Computed values

| Crystal | Symmetry | System | Theory | Remark | Result |
|---|---|---|---|---|---|
| Ca3Au2Ga7 | R-3m, No. 166 | - | r2SCAN meta-GGA | - | unscreened intraband plasma energy 5.41 eV; minimum Drude plasma frequency over polarization directions 4.41 eV; lowest plasmon energy 12.75 eV; quasi-static Q_LSPR (−ε_1/ε_2) at 633 nm 0.58; solar absorptance of an opaque sample 30 %; luminous transmittance of a 10 nm thick film 22 % |
| CuMn2(AsO4)2 | P-1 | - | r2SCAN+U | - | C24 10.4 GPa; C25 13.2 GPa; C26 -14.6 GPa; C34 21.9 GPa; C35 20.0 GPa; C36 -6.9 GPa |
| BaIr2GaAs | I4mm, No. 107 | - | HSE06 hybrid DFT | - | calculated electronic band gap 0.00 eV |
| Y3InSe6 | Cmc21, No. 36 | - | r2SCAN+rVV10 shifted to the HSE06 gap | - | refractive index n_a at 589 nm 2.87; index of refraction along b at a wavelength of 589 nm 2.80; refractive index n_c at 589 nm 2.93 |
| Ca4GaNbO8 | P21/c, No. 14 | - | r2SCAN meta-GGA | has imaginary modes; without LO-TO splitting | highest phonon wavenumber at q = 0 (without LO–TO splitting) 816 cm^-1 |
| Mg3Ni2 | R-3, No. 148 | - | r2SCAN meta-GGA | - | electric field gradient (EFG) V_zz at nickel nuclei -1.30 ×10²¹ V/m²; nickel electric field gradient (EFG) asymmetry parameter 0.37; modulus of the nickel nuclear quadrupole coupling e²Qq/h 5.11 MHz; position of the highest-frequency peak in the nickel NQR spectrum 2.61 MHz |
| CaCuCmO3Cl | P4/nmm, No. 129 | - | r2SCAN shifted to the HSE06 gap | - | n_⊥c (λ = 589 nm) 2.38; refractive index n_c at 589 nm 1.97 |
| ZrAl2 | Fd-3m | (110) surface | r2SCAN meta-GGA | - | specific surface energy 1.78 J/m^2 |
| Y2Au4ZnGa3 | P-4m2, No. 115 | - | r2SCAN meta-GGA | - | electric field gradient (EFG) V_zz at yttrium nuclei 3.02 ×10²¹ V/m²; yttrium electric field gradient (EFG) asymmetry parameter 0.27; electric field gradient (EFG) V_zz at zinc nuclei -1.16 ×10²¹ V/m²; zinc electric field gradient (EFG) asymmetry parameter 0.00; modulus of the zinc nuclear quadrupole coupling e²Qq/h 3.42 MHz; position of the highest-frequency peak in the zinc NQR spectrum 1.03 MHz |
| KPH | P1, No. 1 | - | PBEsol+D3(BJ) | doubtful | harmonic average of the effective mass of holes over crystal directions 1.785 mₑ |
| NiP3/β-Ga2O3(100) Schottky contact | - | - | r2SCAN meta-GGA | - | interface energy per unit area 1.68 J/m^2 |
| SrRhO6Br | P312, No. 149 | - | SevenNet-0+D3(BJ) (machine-learned potential) | - | K_0 80 GPa |
| Ti2GeSi2 | Immm | - | HSE06 hybrid DFT | - | atomic volume 15.2 Å3/atom |
| Ca2Ni2Cu | Cmce, No. 64 | - | r2SCAN+rVV10 | - | photon-energy span of the hyperbolic band 0.00 eV; C* (CIE L*C*h) 3; L* 77; redness (a*) 1; b* -2; minimum plasma energy over polarizations 3.20 eV |
| orthorhombic K3SbS4 | - | - | r2SCAN and r2SCAN+rVV10 | - | largest linear electro-optic coefficient 4.19 pm/V; largest product of the cubed refractive index and the Pockels coefficient 30.2 pm/V; maximum n³r/ε with ε along the applied field 4.26 pm/V |
| FeN2Se2 | C2/m | - | r2SCAN + SOC | - | magneto-crystalline anisotropy energy density K_MCA 0.36 MJ/m³; magnetocrystalline anisotropy (MCA) 0.22 meV per magnetic atom; μ₀H_a 4.1 T; dimensionless magnetic hardness (κ) 3.08; spin magnetization 0.22 T |
| ordered KBr0.5Cl0.5 | P4/mmm, No. 123 | 3 + 3 superlattice | r2SCAN meta-GGA | - | theoretical density 2.384 g/cm³; mean distance to the closest neighbouring atom 3.170 Å; a 4.572 Å; lattice parameter c 19.34 Å; average distance from Br to its 6 nearest neighbors 3.257 Å; average distance from Cl to its 6 nearest neighbors 3.204 Å |
| η′-Cu6Sn5(001)/cubic LuNiSb(110) stack | - | - | r2SCAN+rVV10 | this method failed a lab check: work of separation | ideal work of separation (W_sep) 1.83 J/m^2 |
| Pt3Cu2 | P-3m1 | Li substituting for Cu, 1 in 14 | GGA-PBEsol | - | density of states within about 0.4 eV of the Fermi energy 0.822 states/eV per atom |
| KPuO3 | Pm-3m, No. 221 | - | r2SCAN+U | - | electric field gradient (EFG) V_zz at potassium nuclei 0.00 ×10²¹ V/m²; electric field gradient (EFG) V_zz at plutonium nuclei 0.00 ×10²¹ V/m²; electric field gradient (EFG) V_zz at oxygen nuclei 5.29 ×10²¹ V/m²; oxygen electric field gradient (EFG) asymmetry parameter 0.00; modulus of the oxygen nuclear quadrupole coupling e²Qq/h 3.27 MHz; position of the highest-frequency peak in the oxygen NQR spectrum 0.982 MHz |
| AgZn2InTe4 | I-42m, No. 121 | Mg_In center, in the growth that favours it most | r2SCAN+rVV10 with HSE06 band edges | - | formation energy at the VBM for charge state +1 1.55 eV; formation energy at the VBM for charge state 0 0.83 eV; formation energy at the VBM for charge state -1 0.89 eV |
| defect chalcopyrite HgAl2Se4 | I-4, No. 82 | Hg_Al center, site 2b at 0 0 0.5, in the growth that favours it most | r2SCAN with HSE06 band edges | further charges may be stable | formation energy at the VBM for charge state +3 0.09 eV; formation energy at the VBM for charge state +1 0.77 eV; formation energy at the VBM for charge state 0 1.11 eV; formation energy at the VBM for charge state -1 1.89 eV |
| LaPtSb | P63mc, No. 186 | - | r2SCAN+rVV10 | - | volume-normalized absorption cross section of a small nanosphere in water (400–700 nm) 14 μm²/μm³; volume-normalized absorption cross section of a small nanosphere in water (700–1350 nm) 3.4 μm²/μm³ |
| Zr3WN6 | Cmc21, No. 36 | electrons in the conduction band | HSE06 + SOC | - | S (600 K, doping 1e+18 cm⁻³) -659 uV/K; S (600 K, doping 1e+19 cm⁻³) -462 uV/K; S (600 K, doping 1e+20 cm⁻³) -269 uV/K; S (600 K, doping 1e+21 cm⁻³) -109 uV/K |